DFT results

Calculations on monoclinic B4 Ce2 Ni5 (space group C2/m) with r2SCAN yield a nearest neighbours (B–B) of 1.68 Å, a nearest neighbours (Ni–B) of 2.02 Å and a nearest neighbours (Ce–B) of 2.84 Å.
Calculations on tetragonal Al1 Cl4 F1 K2 (space group P4/mmm) with r²SCAN+rVV10 yield a formation energy of -2.4 eV per atom.
With r²SCAN+rVV10 shifted to the HSE06 gap, we obtain for C13H20Br2O5 (space group P1) an onset of direct absorption at 1 per μm of 5.81 eV, a calculated onset above band gap of 0.08 eV, an onset of direct absorption at 10 per μm of 6.26 eV, a direct absorption at 589 nm of 0.00 per μm and an efficiency of an ideal solar cell 0.5 μm thick by direct absorption of 0.0 %.
Calculations on rhombohedral B12 Br1 H12 Rb3 (space group R-3m) with r2SCAN yield a mean electron effective mass of 0.44 electron masses.
With r2SCAN, we obtain for rhombohedral Rh2 Sc4 Zn1 (space group R-3m) an absorption of a small sphere in water (400 to 700 nm) of 18 μm²/μm³ and an absorption of a small sphere in water (700 to 1350 nm) of 6.6 μm²/μm³.
Calculations on cubic Ga1 Ir1 Mn1 Ta1 (space group F-43m) with r2SCAN yield a nearest neighbours (Ir–Ga) of 2.64 Å and a nearest neighbours (Ta–Mn) of 2.64 Å.
With r²SCAN+rVV10, we obtain for orthorhombic K1 Nb2 P1 S10 (space group Pca21) an electron density of states mass of 6.1 m_e, an effective density of conduction states at 300 K of 3.8e+20 per cm³, a distance to the next conduction band of 0.00 eV, a hole mass of 2.7 m_e, a hole density of states mass of 6.3 m_e and an effective density of valence states at 300 K of 3.9e+20 per cm³.
With r2SCAN, we obtain for TaNi2Pd (space group P21/m) a density of 12.76 g/cm³, an energy above competing phases of 55 meV/atom, a cohesive energy of 5.67 eV/atom and a states at Fermi level of 0.33 per eV per atom.
Calculations on O substituting for F (6-fold site) in Rb2PdF5 (space group P4/mmm) (1 in 20) with r2SCAN yield a density of states within about 0.4 eV of the Fermi level of 0.106 states/eV per atom.
Calculations on Ta4AlC3 (space group P63/mmc) with r2SCAN yield a bulk modulus of 251 GPa. Experiment gives Ta4AlC3 (P63/mmc) a bulk modulus of 261 GPa (high-pressure X-ray diffraction).
Calculations on orthorhombic Al2 B2 Co1 Fe2 (space group Cmmm) with r²SCAN+DMFT at 600 K with a fixed double counting, paramagnetic, with an assumed rate for phonons yield a resistivity at 600 K by DMFT of 115 μΩ cm.
Calculations on LaPdAs (space group P63/mmc) with r2SCAN yield a formation energy of -1.4 eV per atom.
Calculations on triclinic C6H17NO2P2 (space group P-1) with r²SCAN+rVV10 yield an elastic constant (C45) of 0.7 GPa, an elastic constant (C46) of -0.8 GPa and an elastic constant (C56) of 0.3 GPa.
With r²SCAN+rVV10 with HSE06 band edges, we obtain for the cubic copper (100)/orthorhombic Gd3GaO6 (110) contact (remark: this method failed a lab check: a barrier's change between two metals on one substrate; 4f levels left out) an electron barrier of 2.09 eV and a hole barrier of 3.24 eV.
Calculations on BiMnSe2Br (space group Pnma) (at 300 K) with r²SCAN+rVV10 yield a frequency below which heat is carried in 100 nm grains (50%) of 36 cm-1 and a frequency below which heat is carried in 100 nm grains (90%) of 128 cm-1.
With PBEsol, we obtain for cubic Co1 Mo1 Nb1 Ru1 (space group F-43m) a density of 10.31 g/cm³, a mean distance to the nearest neighbour of 2.633 Å, a lattice constant a of 6.080 Å and a mean distance from the Co site to its 8 nearest neighbours of 2.633 Å.